Simulation summary

| formula | symmetry | method | frequency of the lowest Γ-point optical mode (negative values denote imaginary frequencies) [1/cm] | phonon-limited in-plane resistivity ρ$_{ab}$ at 300 K [μΩ-cm] | ρ$_c$ (phonon-limited, 300 K) [μΩ-cm] | λ$_{ep}$ | 300 K electron mean free path [nm] |
|---|---|---|---|---|---|---|---|
| tetragonal SrLaRu$_2$Sn$_2$ | P4mm, no. 99 | DFT-PBEsol | 75.63 | 103.9 | 103.2 | 0.463 | 2.397 |